Simulation summary

monoclinic AgBiSn₂S₄ (P2/m)
functional: DFT (r2SCAN)
Vzz at the Ag nucleus: 0.51 ×10²¹ V/m²
asymmetry parameter of the electric field gradient at Ag: 0.89
Vzz at the Bi nucleus: -10.8 ×10²¹ V/m²
asymmetry parameter of the electric field gradient at Bi: 0.21
unsigned quadrupole coupling constant (QCC) of Bi: 111 MHz
highest Bi NQR frequency: 18.4 MHz